DFT results

Formula  Space group  Theory  E_above_hull [meV per atom]  Cohesive energy per atom [eV per atom]  Electronic density of states at the Fermi level N(EF) [per eV per atom]  Band-structure Sommerfeld coefficient γ_band [mJ/(mol K²)]  Density ρ [g/cc]  Formation energy per atom including spin-orbit coupling [eV per atom]
AgSnSe  P21/c  r²SCAN+rVV10  112  3.32  0.16  1.14  6.87  -0.202